First-principles data

formula	functional	remark	result
MoSi2–CdZnTe2 (110) interface	r2SCAN with HSE06 band edges	this method failed a lab check: a barrier's change between two contacts on one III–V crystal; this method failed a lab check: a barrier's change between two nitrides or other such compounds on Si or Ge	Schottky barrier to the conduction band 0.811 eV; Schottky barrier to the valence band 0.666 eV
Pm-3m AuZn(110) on F-43m AlP(110)	r2SCAN+rVV10 with HSE06 band edges	this method failed a lab check: a barrier's change between two metals on one substrate	Schottky barrier to the conduction band 0.78 eV; Schottky barrier to the valence band 1.49 eV
Ti-ended tetragonal perovskite-type PbTiO3 (100)/Cu (111) interface	r2SCAN+rVV10 with HSE06 band edges	-	Schottky barrier to the conduction band 0.769 eV
hexagonal MoSe2 (0001) contacted by tetragonal Ti4O5 (101)	r2SCAN+rVV10 with HSE06 band edges	this method failed a lab check: a barrier's change between two metals on one substrate	Schottky barrier to the conduction band 0.60 eV; Schottky barrier to the valence band 0.80 eV
tetragonal Cu2CdSiTe4 (110) contacted by rhombohedral Sb (0001)	r2SCAN+rVV10 with HSE06 band edges	this method failed a lab check: a barrier's change between two metals on one substrate	Schottky barrier to the conduction band 0.25 eV; Schottky barrier to the valence band 0.89 eV
hexagonal YCuO2 (10-10) contacted by hexagonal PtSb (10-11)	r2SCAN+rVV10 with HSE06 band edges	this method failed a lab check: a barrier's change between two metals on one substrate	Schottky barrier to the conduction band 2.29 eV; Schottky barrier to the valence band 1.64 eV
Sn–CdSe (000-1) interface	r2SCAN with HSE06 band edges	this method failed a lab check: a barrier's change between two contacts on one III–V crystal; this method failed a lab check: a barrier's change between two nitrides or other such compounds on Si or Ge	Schottky barrier to the conduction band -0.20 eV; Schottky barrier to the valence band 1.61 eV
orthorhombic Sr3SiO (100) contacted by tetragonal Ti5Te4 (100)	r2SCAN+rVV10 with HSE06 band edges	this method failed a lab check: a barrier's change between two metals on one substrate	Schottky barrier to the conduction band 0.650 eV; Schottky barrier to the valence band 0.0333 eV